First-principles data

crystal  space group  case  theory  remark  result
amorphous Hf–O (33.3 at.% Hf and 66.7 at.% O)  -  interstitial Co, mean across sites  HSE06  this method failed its lab check; a learned potential made the glass  trap level Et − Ev (+1/0) 4.55 eV; trap depth Ec − Et (+1/0) 1.10 eV
HfSiO4  I41/amd  P incorporated on the Si sublattice paired with P incorporated on the Si sublattice  r2SCAN  -  trap level Et − Ev (+2/0) 4.60 eV; trap level Et − Ev (0/-2) 5.15 eV
GaAlSb2 (gallium aluminum antimonide)  P-4m2  Si incorporated on the Al sublattice  r²SCAN+rVV10 with HSE06 band edges  -  trap level Et − Ev (+1/0) 1.09 eV; trap depth Ec − Et (+1/0) 0.01 eV
diamond cubic Si  Fd-3m  Au on Si's site next to Se on Si's site  r2SCAN  -  trap level Et − Ev (+2/+1) -0.11 eV; trap level Et − Ev (+1/0) 0.34 eV; trap level Et − Ev (0/-1) 0.76 eV
SrV2O6 (strontium vanadium oxide)  C2/m  F incorporated on the O sublattice, 4i Wyckoff site with reduced coordinates (0.32, 0, 0.85)  HSE06  The perfect crystal gains by a distortion that a defect or a carrier set off in another calculation, so it is probably unstable at 0 K, and these numbers are for the undistorted form  trap level Et − Ev (+1/0) 2.05 eV; trap depth Ec − Et (+1/0) 1.95 eV
B4 ZnO  -  interstitial H paired with an O vacancy  HSE06  the atom fills the vacancy  trap level Et − Ev (+3/+1) 0.87 eV; trap depth Ec − Et (+3/+1) 1.66 eV
Pb2NbO2(SeO3)2Cl  P21  W incorporated on the Nb sublattice  HSE06  further charges may be stable  trap level Et − Ev (+1/0) 2.61 eV; trap depth Ec − Et (+1/0) 0.98 eV
MgZnTe2 (magnesium zinc telluride)  I-42d  Li incorporated on the Mg sublattice  r²SCAN+rVV10 with HSE06 band edges  -  trap level Et − Ev (0/-1) 0.11 eV; trap depth Ec − Et (0/-1) 2.68 eV
WO3  P21/c  Sb on W's site  HSE06  -  trap level Et − Ev (0/-1) 0.93 eV; trap depth Ec − Et (0/-1) 2.14 eV
BaNbSbO6  P-31c  Ba vacancy  r²SCAN with HSE06 band edges  further charges may be stable  trap level Et − Ev (-1/-2) 1.46 eV; trap depth Ec − Et (-1/-2) 2.75 eV
Si2Se3S  Cm  S vacancy  r²SCAN+rVV10 with HSE06 band edges  -  trap level Et − Ev (0/-1) 2.66 eV; trap depth Ec − Et (0/-1) 0.23 eV
MgZnO2 (magnesium zinc oxide)  P3m1  interstitial H  DD-RSH-CAM  -  trap level Et − Ev (+1/-1) 5.04 eV; trap depth Ec − Et (+1/-1) 0.40 eV
Sc2(CN2)3  R-3c  Mg on Sc's site  DD-RSH-CAM  further charges may be stable  trap level Et − Ev (0/-1) 1.26 eV; trap depth Ec − Et (0/-1) 4.72 eV
Ag3AuSeS  I213  Sr incorporated on the Ag sublattice, Wyckoff 12b, (x, y, z) = (0.86, 0, 0.25)  DD-RSH-CAM  -  trap level Et − Ev (+1/0) 1.04 eV; trap depth Ec − Et (+1/0) 0.00 eV
wurtzite AlN  P63mc  Li incorporated on the Al sublattice paired with C incorporated on the N sublattice  PBE0  C_N–Li_Al can rearrange into a lower defect  trap level Et − Ev (-1/-2) 2.64 eV; trap level Et − Ev (-2/-3) 4.40 eV
Fr2ZrW3O12 (francium zirconium tungsten oxide)  C2  Nb incorporated on the W sublattice, Wyckoff 2b, (x, y, z) = (0, 0.48, 0.5)  r²SCAN with HSE06 band edges  -  trap level Et − Ev (+3/+2) 0.80 eV; trap depth Ec − Et (+3/+2) 3.58 eV